Simulation summary

r2SCAN meta-GGA run on PbPtBaH2 (space group P63/mmc) finished: net moment = 0.64 μB/formula unit
r2SCAN meta-GGA run on Zn2Zr7N10 (space group C2/m) finished: net moment = 0.00 μB/formula unit
r2SCAN meta-GGA run on ZnO (space group F-43m) finished: net moment = 0.00 μB/formula unit
B3LYP run on Fe4O5 (space group Cmcm) finished: net moment = 4.75 μB/formula unit
r2SCAN meta-GGA run on YH3 (space group P63) finished: net moment = 0.00 μB/formula unit
DFT-LDA run on VWO4 (space group P-6m2) finished: net moment = 0.47 μB/formula unit
r2SCAN meta-GGA run on MnCuLiO4 (space group Imma) finished: net moment = 1.00 μB/formula unit
r2SCAN+U run on CrPtYO5 (space group P21/c) finished: net moment = 0.00 μB/formula unit
BEEF-vdW run on Ag4Pd3Mn (space group Immm) (remark: another spin order may be lower) finished: net moment = 4.63 μB/formula unit
r2SCAN meta-GGA run on NiLi2P2 (space group P4/mbm) finished: net moment = 0.00 μB/formula unit
r2SCAN meta-GGA run on AlNiSc (space group P4122) finished: net moment = 0.00 μB/formula unit
r2SCAN meta-GGA run on Al3Zr3Sc2 (space group Pm) finished: net moment = 0.00 μB/formula unit
DFT (PBEsol) run on Fe5Mn (space group P2/m) (remark: another spin order may be lower) finished: net moment = 11.21 μB/formula unit
r2SCAN meta-GGA run on Co4Ti5Mg (space group P4/mmm) finished: net moment = 0.00 μB/formula unit
r2SCAN meta-GGA run on Ru3Ta2Ca (space group P4/mmm) finished: net moment = 0.00 μB/formula unit
r2SCAN+U run on MoSn2CsF8 (space group P-1) finished: net moment = 3.0 μB/formula unit
r2SCAN meta-GGA run on PdCo5 (space group P4/mmm) finished: net moment = 10.04 μB/formula unit
r2SCAN+rVV10 run on In2Se3 (space group R-3c) finished: net moment = 0.00 μB/formula unit
r2SCAN+rVV10 run on MgCrSb (space group P4/nmm) finished: net moment = 0.00 μB/formula unit
r2SCAN+rVV10 run on AgCaSb (space group Pnma) finished: net moment = 0.00 μB/formula unit
r2SCAN+rVV10 run on Hg4Cd30Te (space group P1) finished: net moment = 0.00 μB/formula unit
r2SCAN meta-GGA run on AlTlTe2 (space group I4/mcm) finished: net moment = 0.00 μB/formula unit
PBE+U run on VBaNaO4 (space group P3m1) finished: net moment = 0.00 μB/formula unit
HSE06 hybrid DFT run on TiB4O8 (space group I41/a) finished: net moment = 0.00 μB/formula unit